| Compound | Symmetry | Case | Functional | Remark | Cleavage energy [J/m²] |
|---|---|---|---|---|---|
| SnGeSb4Se8 | C2/m | sheet, 2 layers | DFT-LDA | doubtful: it includes the strain energy of another functional's geometry | 0.22 |